Computed values

Compound	Space group	Theory	Result
monoclinic Cs₂₀IrAs₃S₁₆F₈	Cm	DFT (r2SCAN)	unit cell volume (96 atoms) 3501 Å³
B2 YZn	Pm3̄m	PET-OMAD-S (machine-learned potential)	unit cell volume (2 atoms) 43.66 Å³; volume per atom 21.83 Å³
tetragonal CsSrH₂F	P4/mmm	DFT (LDA)	unit cell volume (Z = 1) 102.9 Å³
monoclinic ordered In₀.₇₅Ga₀.₂₅Te₀.₇₅Se₀.₂₅	Cm	PET-OMAD-S (machine-learned potential)	unit cell volume (16 atoms) 428.7 Å³
C6H5ClN2	P-1	r2SCAN+D3(BJ)	unit cell volume (Z = 2) 316.5 Å³; volume per atom 11.30 Å³
rock-salt RbF	-	r2SCAN+rVV10	unit cell volume (8 atoms) 174.5 Å³
cubic Ba₂RuTaO₆	Fm3̄m	vdW-DF-C09	unit cell volume (40 atoms) 525.8 Å³
rhombohedral Al₃BAs₄	R3m	hybrid DFT (HSE06)	unit cell volume (hexagonal axes, 24 atoms) 495.3 Å³; volume per atom 20.64 Å³
Mn7S2Cl10	P2/m	r2SCAN+U+rVV10	unit cell volume 414.6 Å³; number of atoms in the cell 19
rhombohedral Sc₄Ni₂PdAu	R3̄m	DFT (r2SCAN)	unit cell volume (hexagonal axes) 413.5 Å³; number of formula units Z 3
cubic La₃Al	Pm3̄m	DFT (PBEsol)	unit cell volume 116.3 Å³; number of formula units Z 1; volume per atom 29.08 Å³
tetragonal TaNb₂Rh₃	P4/mmm	SG4	unit cell volume 92.09 Å³; number of atoms in the cell 6